Q: What does vdW-DF-cx give for γ-InSe in R3m?
A: The cell volume (hexagonal axes, Z = 6) is 357.3 Å³.

Task: estimate the r²SCAN result for Li2AgPS4 in No. 31.
Answer: cell volume 321.4 Å³, number of atoms in the cell 16 and volume per atom 20.09 Å³

Task: estimate the EAM (force field) result for the Mg-Fe-Pd compound MgFePd6 in No. 65.
Answer: cell volume 481.2 Å³, number of formula units Z 4 and volume per atom 15.04 Å³

Task: estimate the r²SCAN result for cesium rubidium osmium oxide (CsRbOsO4) in No. 5.
Answer: cell volume 1126 Å³ and number of formula units Z 6

Q: What does r2SCAN+rVV10 give for K2AgAsCl6 in No. 148?
A: The cell volume (hexagonal axes, 30 atoms) is 776.7 Å³ and the volume per atom is 25.89 Å³.

Q: What does optB88-vdW give for Li3AgBr3I in Cm?
A: The cell volume (Z = 2) is 447.5 Å³.

Task: estimate the HSE result for BeHg3Te2S2 in No. 35.
Answer: cell volume 431.7 Å³ and number of atoms in the cell 16

Q: What does DFT-LDA give for bismuth (Bi) in No. 129 (remark: doubtful)?
A: The cell volume (2 atoms) is 65.50 Å³.

Task: estimate the r²SCAN result for uranium rhodium silicide (URh2Si2) in No. 69.
Answer: cell volume 328.5 Å³ and number of formula units Z 4

Q: What does MACE-MPA-0 (machine-learned potential) give for cadmium zinc sulfide (Cd2ZnS3) in No. 119?
A: The cell volume is 289.2 Å³ and the number of formula units Z is 2.

Q: What does DFT-LDA give for Pb2SnSe3 in I4/mmm?
A: The cell volume is 331.4 Å³, the number of formula units Z is 2 and the volume per atom is 27.62 Å³.

Task: estimate the r²SCAN result for the V-Cu-Sn compound VCuSn2 in No. 123 (remark: not the ground state; doubtful).
Answer: cell volume 70.62 Å³ and number of atoms in the cell 4

Q: What does GGA-PBEsol give for Co2C in Pnnm?
A: The cell volume is 53.24 Å³ and the number of formula units Z is 2.

Task: estimate the mBEEF result for sodium rhodium oxide (NaRhO2) in No. 160.
Answer: cell volume (hexagonal axes) 132.0 Å³ and number of formula units Z 3

Q: What does MACE-MPA-0 (machine-learned potential) give for the Pd-Al compound PdAl in No. 166?
A: The cell volume (hexagonal axes) is 86.12 Å³ and the number of formula units Z is 3.

Q: What does DFT-LDA give for Na2AlH5 in P4/mmm?
A: The cell volume is 91.58 Å³ and the number of atoms in the cell is 8.

Task: estimate the GGA-PBEsol result for VSiC2 in No. 31.
Answer: cell volume (8 atoms) 86.40 Å³

Q: What does DFT-LDA give for the Ba-Mn-Al compound BaMnAl6 in No. 123?
A: The cell volume is 156.4 Å³, the number of formula units Z is 1 and the volume per atom is 19.54 Å³.

Q: What does HSE give for GeSn2Te3 in No. 12?
A: The cell volume (Z = 2) is 361.6 Å³ and the volume per atom is 30.13 Å³.

Task: estimate the r2SCAN+rVV10 result for sodium cadmium tin oxide (Na2CdSnO4) in No. 31.
Answer: cell volume 249.0 Å³, number of formula units Z 2 and volume per atom 15.56 Å³

Q: What does r²SCAN give for Ca5Ir3S6O6 in No. 189?
A: The cell volume (Z = 1) is 345.9 Å³ and the volume per atom is 17.29 Å³.

Q: What does r²SCAN give for sodium lithium chloride (NaLiCl2) in No. 38?
A: The cell volume is 189.7 Å³ and the number of formula units Z is 2.

Q: What does BLYP give for SrNiAlGe2 in I4mm?
A: The cell volume (10 atoms) is 209.3 Å³ and the volume per atom is 20.93 Å³.

Task: estimate the r2SCAN+rVV10 result for Y2OS2 in No. 14.
Answer: cell volume 382.4 Å³ and number of atoms in the cell 20

Task: estimate the r2SCAN+D3(BJ) result for C8H24Al2N2 in No. 14 (remark: doubtful: two programs disagree under rVV10).
Answer: cell volume 633.2 Å³ and number of atoms in the cell 72

Task: estimate the rev-vdW-DF2 result for 1T-TaTe2 in P-3m1.
Answer: cell volume (3 atoms) 84.07 Å³ and volume per atom 28.02 Å³

Task: estimate the r²SCAN result for tetragonal dimolybdenum nitride.
Answer: cell volume (12 atoms) 143.4 Å³ and volume per atom 11.95 Å³

Task: estimate the r2SCAN+rVV10 result for matlockite-type barium hydride chloride.
Answer: cell volume 137.3 Å³ and number of atoms in the cell 6

Task: estimate the r²SCAN result for rubidium zinc sulfide (Rb2ZnS2) in No. 72.
Answer: cell volume 577.6 Å³, number of atoms in the cell 20 and volume per atom 28.88 Å³

Task: estimate the GGA-PBE result for MgCl2 in P42/mnm.
Answer: cell volume 139.3 Å³ and number of atoms in the cell 6

Task: estimate the DFT-LDA result for TiSn2S6 in R-3 (remark: doubtful: it relaxed to a cell whose proportions differ from the given one's by over 8%).
Answer: cell volume (hexagonal axes, Z = 3) 553.3 Å³

Task: estimate the PET-OMat-S (machine-learned potential) result for the Ti-Co-Ag compound TiCoAg in No. 107.
Answer: cell volume (6 atoms) 88.95 Å³ and volume per atom 14.82 Å³